Simulation summary

1. HfZr3Co4Zn2 (C2): PET-OMat-S (machine-learned potential) cell volume per atom 16 Å^3/atom
2. ZnMn4S8 (F-43m): DFT-r2SCAN shear modulus 28.3 GPa, modulus of elasticity in tension 73.9 GPa, Poisson ratio 0.31, crystallographic density Dx 3.71 g/cm^3, K 63.6 GPa, universal anisotropy index A^U 0.93
3. TlInPo2 (I4/mcm): r²SCAN shifted to the HSE06 gap+SOC computed blueshift of the absorption onset from the bandgap 0.24 eV, direct-transition absorption onset at α = 10 × 10⁴ cm⁻¹ 0.99 eV, α_dir(589 nm) 45 per μm, theoretical maximum power conversion efficiency of a 0.5 μm thick solar cell from direct absorption 4.3 %
4. ZnVO3 (Pnma), (100) surface plane, film thickness 5.1 Å: r²SCAN+D3(BJ) largest local magnetic moment (spin contribution) 0.789 μ_B
5. Hf3Co2In3 (P-62m): DFT-r2SCAN plasma frequency 3.23 eV, rms electron group velocity at EF 3.90 ×10⁵ m/s, product of resistivity and mean free path 20.1 ×10⁻¹⁶ Ω m², minimum plasma frequency 2.68 eV, max. plasma freq. 4.12 eV, ρ × λ (best axis) 13.6 ×10⁻¹⁶ Ω m²
6. GdMo5O8 (P2_1/c): r²SCAN+U electron DOS mass mde 7.6 mₑ, NC (300 K) 5.2e+20 per cm³, separation between the lowest conduction band and the next one of the same spin 0.00 eV, effective mass (holes) 4.4 mₑ, hole DOS effective mass 4.9 mₑ, effective density of states in the valence band at 300 K 2.7e+20 per cm³
7. TiSnSSe3 (Cm): HISS (remark: doubtful) density of states within about 0.4 eV of the Fermi energy 0.100 states/eV per atom
8. MgBeSe2 (I-42d), substitutional fluorine on the selenium site (F(Se)): r²SCAN with HSE06 band edges no. of unpaired electrons for defect charge +1 0.00, no. of unpaired electrons for defect charge 0 1, no. of unpaired electrons for defect charge -1 0.00
9. MnSn (P2_13), constrained to the MnGe lattice: optB86b-vdW density of states within about 0.2 eV of the Fermi energy 0.670 states/eV per atom, spin polarisation in the vicinity of the Fermi level -0.93 %, largest local magnetic moment (spin contribution) 1.971 μ_B
10. OBr2 (I4_1/amd): r²SCAN+D3(BJ) softest optical mode frequency at q = 0 (negative if unstable) 38.83 cm⁻¹
11. film of Sn(100) on ZrO2(−111) (baddeleyite type): r²SCAN+rVV10 (remark: this method failed a lab check: a work of adhesion's change between two substrates) work of separation (WoS) 0.66 J/m^2, work of adhesion (capped at twice the metal surface energy) 0.66 J/m^2, Young contact angle θY 84 °
12. ZrZn12 (I4/mmm): DFT-r2SCAN abs. cross section per particle volume (small sphere in water, 400–700 nm) 7.7 μm²/μm³, abs. cross section per particle volume (small sphere in water, 700–1350 nm) 4.6 μm²/μm³